## orthorhombic LaMgO₄Y [Pbcm, No. 57]
r²SCAN results
unit cell volume: 373.0 Å³
number of formula units Z: 4

## tetragonal F₂OSb₂Sr₂Ti₂ [I4/mmm, No. 139]
r²SCAN results
volume of the conventional unit cell (18 atoms): 356.0 Å³